Simulation summary

ThGa$_2$I$_6$ (P2$_1$/c) by hybrid DFT (HSE06) -> calculated band gap 3.02 eV